Task: estimate the r2SCAN result for BaAg$_{2}$Te$_{2}$ (Pnma, #62).
Answer: cell volume V (20 atoms) 607.6 Å³ and volume per atom 30.38 Å³

Task: estimate the r2SCAN+D4 result for Hg7O6Cl2 (C2).
Answer: cell volume V (Z = 2) 557.7 Å³ and volume per atom 18.59 Å³

Q: What does r2SCAN give for Ta$_{16}$B$_{15}$ (Cmm2, #35)?
A: The cell volume V is 717.3 Å³ and the number of formula units Z is 2.

Task: estimate the r2SCAN result for Zr$_{5}$Cu$_{3}$ (P4/mmm, #123).
Answer: cell volume V (Z = 1) 150.3 Å³ and volume per atom 18.79 Å³

Task: estimate the r2SCAN result for Ru$_{4}$NiRh$_{3}$P$_{4}$ (P$\bar{4}$3m, #215).
Answer: cell volume V 164.1 Å³ and number of atoms in the cell 12

Q: What does HSE06 give for CaThNb$_{2}$O$_{8}$ (C2, #5)?
A: The cell volume V is 311.5 Å³ and the number of formula units Z is 2.

Q: What does r2SCAN+rVV10 give for permingeatite (Cu$_{3}$SbSe$_{4}$)?
A: The cell volume V is 356.8 Å³, the number of atoms in the cell is 16 and the volume per atom is 22.30 Å³.

Task: estimate the revPBE result for Ta$_{2}$VNbC$_{2}$ (P3m1, #156).
Answer: cell volume V 80.85 Å³ and number of formula units Z 1